Simulation summary

Within r²SCAN, NbNiSn (space group F-43m) is found to have a cell volume (12 atoms) of 213.2 Å³ and a volume per atom of 17.76 Å³.
Within r²SCAN, YGaSn (space group I41md) is found to have a cell volume of 290.5 Å³ and a number of formula units Z of 4.
Ga2PSb (space group Pmc21) was studied in PET-OMat-S (machine-learned potential), where its cell volume (8 atoms) equals 201.2 Å³ and its volume per atom equals 25.15 Å³.
Within LDA, rock-salt ScN (space group Fm-3m) is found to have a cell volume (Z = 4) of 86.84 Å³.
Sr2MnRh4Sb3 (space group P-4m2) was studied in r²SCAN, where its cell volume (Z = 1) equals 212.2 Å³.
hexagonal beta-CuCNS was studied in HSE06, where its cell volume equals 143.2 Å³, its number of atoms in the cell equals 8 and its volume per atom equals 17.91 Å³.
Re4S4TeSe3 (space group R3m) was studied in r²SCAN, where its cell volume (hexagonal axes) equals 707.8 Å³, its number of formula units Z equals 3 and its volume per atom equals 19.66 Å³.
NaBi2 (space group Immm) was studied in PBEsol, where its cell volume equals 181.0 Å³ and its number of atoms in the cell equals 6.
inverse Heusler Mn2CuSi was studied in PBEsol (remark: doubtful), where its cell volume (16 atoms) equals 182.0 Å³.
Within MACE-MPA-0 (machine-learned potential), CoRh3As4P4 (space group P1) is found to have a cell volume of 192.0 Å³ and a number of atoms in the cell of 12.
Zr3RuRh2 (space group P-3m1) was studied in r²SCAN, where its cell volume equals 105.2 Å³, its number of formula units Z equals 1 and its volume per atom equals 17.53 Å³.
AuSn (space group Immm) was studied in PBEsol, where its cell volume (Z = 2) equals 89.90 Å³.
Within r²SCAN, Na3Cu3P2 (space group R-3m) is found to have a cell volume (hexagonal axes) of 438.7 Å³, a number of atoms in the cell of 24 and a volume per atom of 18.28 Å³.
Within GFN1-xTB (tight binding), Ga4PAs3 (space group Amm2) is found to have a cell volume of 377.9 Å³ and a number of formula units Z of 2.
Within r²SCAN+rVV10, Sc3CuSi2 (space group Pnma) is found to have a cell volume (24 atoms) of 437.5 Å³.
AgAlSeTe (space group I212121) was studied in PBEsol+D3, where its cell volume equals 417.2 Å³, its number of formula units Z equals 4 and its volume per atom equals 26.07 Å³.
Within r²SCAN, Ba2PuPoO6 (space group C2/m) is found to have a cell volume (20 atoms) of 337.8 Å³.
BaGaSi5 (space group Pnma) was studied in PBEsol, where its cell volume (28 atoms) equals 565.3 Å³.
Within r²SCAN+D4, HfS2Cl2 (space group C2/m) is found to have a cell volume of 468.0 Å³ and a number of atoms in the cell of 20.
Within r²SCAN+D4, HfNF (space group Pmmn) is found to have a cell volume of 78.42 Å³ and a number of formula units Z of 2.
KNa2VO4 (space group Pmn21) was studied in r²SCAN, where its cell volume (Z = 2) equals 248.3 Å³.
Within PBE, Cs3TaTe4 (space group P-421c) is found to have a cell volume of 815.5 Å³, a number of formula units Z of 2 and a volume per atom of 50.97 Å³.
Al2S2Se (space group I41md) was studied in r²SCAN, where its cell volume equals 491.3 Å³ and its number of atoms in the cell equals 20.
Within r²SCAN, Ti2Al5 (space group R-3m) is found to have a cell volume (hexagonal axes, Z = 3) of 345.4 Å³.
Within optB88-vdW, RhInSn (space group Ima2) is found to have a cell volume (Z = 4) of 251.9 Å³ and a volume per atom of 20.99 Å³.
Within PBEsol, Ti2Ni3 (space group Cmcm) is found to have a cell volume (20 atoms) of 248.4 Å³ and a volume per atom of 12.42 Å³.
fresnoite (Ba2TiSi2O8) was studied in r²SCAN, where its cell volume equals 381.4 Å³ and its number of atoms in the cell equals 26.
KB3O5 (potassium triborate) (space group P21/c) was studied in LAK, where its cell volume (108 atoms) equals 1290 Å³.
Au2InAlTe4 (space group I-42m) was studied in Hartree-Fock, where its cell volume equals 551.0 Å³ and its number of formula units Z equals 2.
Within vdW-DF3-opt2, chalcopyrite magnesium germanium diarsenide is found to have a cell volume (16 atoms) of 401.9 Å³ and a volume per atom of 25.12 Å³.
Within Stillinger-Weber (force field), ZnCd4S4Te (space group I-4m2) is found to have a cell volume (20 atoms) of 505.8 Å³ and a volume per atom of 25.29 Å³.
Al6P4SbAs (space group Cm) was studied in PET-OMAD-S+D3(BJ) (machine-learned potential), where its cell volume (24 atoms) equals 515.5 Å³.